Formula; Space group; Method; Calculated band gap of the nonpolar reference structure [eV]
WYO4; C2; r²SCAN+U; 1.14
Nb3LaO9; C2; r²SCAN; 2.32
Zn2NF; Pna21; r²SCAN; 2.10